r2SCAN + SOC gives intermetallic TiFe14Ga in Cmmm a net spin magnetization of 2.06 T.
r2SCAN + SOC gives K4EuP2S8 in Ibam a net spin magnetization of 0.21 T.